Calculated properties

Calculations on Mo4Ni3Si5 [Amm2] with r²SCAN yield a unit cell volume (Z = 2) of 295.4 Å³. With LDA, we obtain for cubic BaTiO3 [Pm-3m] a cell volume V (Z = 1) of 61.82 Å³. Calculations on Ag4HgGe2S7 [No. 9] with r²SCAN yield a conventional cell volume (56 atoms) of 1271 Å³. With GGA-PBEsol, we obtain for LiMgBN2 [No. 119] a cell volume (Z = 2) of 126.3 Å³. Calculations on ZrCu2 [No. 63] with GGA-PBEsol yield a unit-cell volume (12 atoms) of 181.5 Å³. With GGA-PBEsol, we obtain for Sr3Cr2N8 [No. 166] a volume of the conventional unit cell (hexagonal axes) of 564.0 Å³, a number of atoms in the cell of 39 and a volume per atom of 14.46 Å³. Calculations on Li2IrTeSe5 [P21/c] with r²SCAN yield a cell volume V of 765.4 Å³ and a number of atoms in the cell of 36. Calculations on CrPaTe4 [C2/m] with r²SCAN+rVV10 yield a volume of the conventional unit cell (Z = 2) of 387.0 Å³. With r²SCAN, we obtain for Mo2V2C3 [No. 160] a unit-cell volume (hexagonal axes, 21 atoms) of 220.5 Å³ and a volume per atom of 10.50 Å³. With r²SCAN, we obtain for CrSn2 [No. 180] (remark: doubtful) a unit cell volume of 202.9 Å³, a number of formula units Z of 3 and a volume per atom of 22.55 Å³. Calculations on SnSb2 [No. 65] with r²SCAN+rVV10 yield a conventional cell volume (6 atoms) of 171.8 Å³. With GGA-PBEsol, we obtain for TaMo [No. 65] a unit cell volume of 65.26 Å³, a number of formula units Z of 2 and a volume per atom of 16.32 Å³.